Calculated properties

r2SCAN+rVV10 gives AgTi2Te4 (P2/m) a theoretical VBM–CBM gap of 0.00 eV.

r2SCAN+rVV10 predicts that amorphous zirconium hafnium lanthanum titanium oxide (Hf/(Zr+Hf+La+Ti) = 0.27, La/(Zr+Hf+La+Ti) = 0.23, Ti/(Zr+Hf+La+Ti) = 0.22) (remark: a learned potential made the glass) has a glass-limit thermal conductivity at 300 K from Cahill's formula of 0.95 W m⁻¹ K⁻¹, a Cahill–Pohl κ_min(T → ∞) of 1.1 W m⁻¹ K⁻¹, a longitudinal acoustic velocity of 5.24 km/s and a transverse sound velocity of 2.69 km/s.